monoclinic CuAcLaSe4 (P21/m) was studied in r2SCAN+rVV10, where its unit cell volume equals 358.0 Å³ and its number of atoms in the cell equals 14.
Within SevenNet-l3i5+D3(BJ) (machine-learned potential), orthorhombic Ga5P2As2Sb (Imm2) is found to have a volume of the unit cell of 454.2 Å³ and a number of atoms in the cell of 20.
cubic RhVGe (F-43m) was studied in r²SCAN, where its cell volume (Z = 4) equals 190.7 Å³.
monoclinic SnSi4Ge4C (Cm) was studied in PET-OMat-S (machine-learned potential), where its cell volume (Z = 2) equals 407.7 Å³.
K3AgNi2Cl9 (P-3m1) was studied in r2SCAN+U, where its unit-cell volume (Z = 1) equals 354.8 Å³.
rhombohedral Mo3Nb4Ti (R-3m) was studied in r²SCAN, where its cell volume (hexagonal axes, Z = 3) equals 403.9 Å³ and its volume per atom equals 16.83 Å³.
Within r2SCAN+rVV10, tetragonal PdCs2Br4 (P42/mnm) is found to have a conventional cell volume of 560.4 Å³ and a number of formula units Z of 2.
Within r²SCAN, tetragonal MgBaSbF (P4/nmm) is found to have a conventional cell volume (8 atoms) of 208.7 Å³.
BaLaZn2Ge2 (P-3m1) was studied in HSE06, where its unit cell volume (Z = 1) equals 153.1 Å³.
W2Cr3N5 (P-6m2) was studied in PBEsol, where its unit cell volume (Z = 1) equals 88.68 Å³.
monoclinic P2S (C2/m) was studied in rVV10, where its cell volume V equals 270.6 Å³ and its number of formula units Z equals 4.
Within MACE-MPA-0 (machine-learned potential), orthorhombic RbNaO2 (Imm2) is found to have a unit-cell volume of 163.8 Å³ and a number of formula units Z of 2.
orthorhombic MgGe2O5 (Cmcm) was studied in rigid-ion Morse (force field), where its unit cell volume equals 344.5 Å³ and its number of atoms in the cell equals 32.
orthorhombic In2Te5 (Cmc21) was studied in r2SCAN+rVV10, where its unit cell volume equals 985.7 Å³ and its number of atoms in the cell equals 28.
monoclinic Mn2CoLi5O8 (C2) was studied in PBE+U, where its cell volume (32 atoms) equals 270.1 Å³ and its volume per atom equals 8.440 Å³.
rhombohedral HgCdSSe (R3m) was studied in MACE-MPA-0+D3(BJ) (machine-learned potential), where its unit cell volume (hexagonal axes) equals 329.6 Å³, its number of formula units Z equals 3 and its volume per atom equals 27.47 Å³.
TlYSe2 (R-3m) was studied in HSE06+D3, where its unit-cell volume (hexagonal axes) equals 330.0 Å³ and its number of formula units Z equals 3.
Within PBEsol, Cu3Au-type PbPt3 is found to have a conventional cell volume of 67.32 Å³, a number of formula units Z of 1 and a volume per atom of 16.83 Å³.
tetragonal ZnSc2YC (P4/mmm) was studied in r²SCAN, where its unit cell volume (5 atoms) equals 99.05 Å³.
Within SCAN+rVV10, Hf2ZrGeO8 (C222) is found to have a conventional cell volume of 310.7 Å³ and a number of atoms in the cell of 24.
triclinic C10H7F2MnO2 (P-1) was studied in r2SCAN+rVV10, where its unit cell volume (Z = 2) equals 448.8 Å³.
hexagonal AuCs3O (P63/mmc) was studied in r2SCAN+rVV10, where its unit cell volume (Z = 2) equals 355.8 Å³ and its volume per atom equals 35.58 Å³.
Within GFN1-xTB (tight binding), tetragonal Ge3Sn5 (I-42m) is found to have a unit cell volume of 472.6 Å³, a number of atoms in the cell of 16 and a volume per atom of 29.54 Å³.
Within r²SCAN, orthorhombic Cu4Ca3Ba2TlO11 (Pmm2) is found to have a unit cell volume of 277.8 Å³, a number of atoms in the cell of 21 and a volume per atom of 13.23 Å³.
Within HSEsol, rhombohedral Pd2CsSe2 (R-3m) is found to have a cell volume (hexagonal axes, 30 atoms) of 837.3 Å³.
Within PET-MAD-S 1.6+D3(BJ) (machine-learned potential), rhombohedral YNaPoTe (R-3m) is found to have a cell volume (hexagonal axes) of 757.0 Å³ and a number of formula units Z of 6.
rhombohedral Zr2CO (R-3m) was studied in PBEsol, where its cell volume V (hexagonal axes) equals 148.2 Å³, its number of formula units Z equals 3 and its volume per atom equals 12.35 Å³.
Within r2SCAN+D3(BJ), AlB2-type YB2 (P6/mmm) is found to have a cell volume V of 36.02 Å³ and a number of formula units Z of 1.
monoclinic Ga9CuCo4Ge2 (P2) was studied in rev-vdW-DF2, where its volume of the unit cell equals 247.2 Å³, its number of formula units Z equals 1 and its volume per atom equals 15.45 Å³.
ScRhPdSn (F-43m) was studied in r²SCAN, where its unit cell volume (Z = 4) equals 271.2 Å³.
tetragonal ZnO (P4/mmm) was studied in LDA, where its unit cell volume equals 26.25 Å³ and its number of formula units Z equals 1.
tetragonal AlNi (P4/nmm) was studied in PET-OMat-S (machine-learned potential), where its unit cell volume equals 50.43 Å³, its number of formula units Z equals 2 and its volume per atom equals 12.61 Å³.